Calculated properties

monoclinic Fe₂CoPt₈ (space group C2/m, #12) | r2SCAN + spin-orbit coupling | spin magnetisation: 0.84 T
rhombohedral Mn₃C₂ (space group R-3c, #167) | r2SCAN + spin-orbit coupling | spin magnetisation: 1.66 T
Co3Ir2 (space group R-3m) | r2SCAN + spin-orbit coupling | spin magnetisation: 1.30 T
tetragonal Ti₆FeRh (space group I4/mmm, #139) | r2SCAN + spin-orbit coupling | spin magnetisation: 0.06 T
MnNi5Al4 (space group P4/mmm) | r2SCAN + spin-orbit coupling | spin magnetisation: 0.47 T
monoclinic Ni₈Pt₂Cu (space group C2/m, #12) | r2SCAN + spin-orbit coupling | spin magnetisation: 0.60 T
tetragonal VCoRhGe (space group I-4m2, #119) | r2SCAN + spin-orbit coupling | spin magnetisation: 0.23 T
monoclinic Fe₄Co₃ (space group C2/m, #12) | r2SCAN + spin-orbit coupling | spin magnetisation: 2.45 T
tetragonal WPd₆Al (space group P4/mmm, #123) | r2SCAN + spin-orbit coupling | spin magnetisation: 0.06 T
Zr6MnTe2 (space group P-62m) | r2SCAN + spin-orbit coupling | spin magnetisation: 0.14 T
MnCo2 (space group I4/mmm) | r2SCAN + spin-orbit coupling | spin magnetisation: 2.34 T
orthorhombic MnRuAs₂ (space group Pmn2₁, #31) | r2SCAN + spin-orbit coupling | spin magnetisation: 0.59 T
monoclinic Co₂Ni₂Pt₅ (space group C2/m, #12) | r2SCAN + spin-orbit coupling | spin magnetisation: 0.75 T
SrFe12O19 (space group P63/mmc) | r2SCAN + spin-orbit coupling | spin magnetisation: 0.67 T; vs experiment: saturation magnetisation 0.45 T (ceramic, 300 K, Grade 8 sintered magnet)
triclinic C₂₂H₂₂MnN₈O₆S₂ (space group P-1, #2) | r2SCAN + spin-orbit coupling | spin magnetisation: 0.09 T
tetragonal ZrMnRu₂ (space group P4/mmm, #123) | r2SCAN + spin-orbit coupling | spin magnetisation: 0.67 T
monoclinic Co₅Ni₅Pt₂ (space group C2/m, #12) | r2SCAN + spin-orbit coupling | spin magnetisation: 1.17 T
trigonal RuPd₇Pt₄ (space group P-3m1, #164) | r2SCAN + spin-orbit coupling | spin magnetisation: 0.15 T
orthorhombic MnNi₄Pt₅ (space group Pmmm, #47) | r2SCAN + spin-orbit coupling | spin magnetisation: 0.06 T
monoclinic K₃Y₂CrSe₆ (space group C2/m, #12) | r2SCAN + spin-orbit coupling | spin magnetisation: 0.11 T
rhombohedral Sr₆BiFe(BO₃)₆ (space group R-3, #148) | r2SCAN + spin-orbit coupling | spin magnetisation: 0.15 T
Zr4V4Ni3Ru (space group Amm2) | r2SCAN + spin-orbit coupling | spin magnetisation: 0.20 T
tetragonal HfFe₂Al₅ (space group I4/mmm, #139) | r2SCAN + spin-orbit coupling | spin magnetisation: 0.45 T
tetragonal Hf₂VPt₉ (space group P4/mmm, #123) | r2SCAN + spin-orbit coupling | spin magnetisation: 0.10 T
orthorhombic FeCo₂Ni (space group Cmme, #67) | r2SCAN + spin-orbit coupling | spin magnetisation: 1.90 T